Task: estimate the r²SCAN result for Sc3IrGa2AlGe2 in Amm2.
Answer: absolute value of eQV_zz/h at the aluminum nucleus 11.8 MHz, highest Al NQR frequency 3.42 MHz, electric field gradient Vzz at Ge -7.19 ×10²¹ V/m², asymmetry parameter of the electric field gradient at Ge 0.48, absolute value of eQV_zz/h at the germanium nucleus 34.1 MHz and highest Ge NQR frequency 5.57 MHz

Q: What does r²SCAN give for SrLaAl in No. 194?
A: The absolute value of eQV_zz/h at the lanthanum nucleus is 29.8 MHz, the highest La NQR frequency is 6.39 MHz, the electric field gradient Vzz at Al is 0.42 ×10²¹ V/m², the asymmetry parameter of the electric field gradient at Al is 0.00, the absolute value of eQV_zz/h at the aluminum nucleus is 1.50 MHz and the highest Al NQR frequency is 0.449 MHz.